First-principles data

We ran r2SCAN on tetragonal Y4MgGa3 in P4/mmm, #123 and found that its absorptive part of the interband relative permittivity at 0.5 eV is 7.9, its absorptive part of the interband relative permittivity at 0.75 eV is 16, its absorptive part of the interband relative permittivity at 1 eV is 23, its absorptive part of the interband relative permittivity at 1.25 eV is 31, its absorptive part of the interband relative permittivity at 1.5 eV is 38 and its absorptive part of the interband relative permittivity at 2 eV is 28.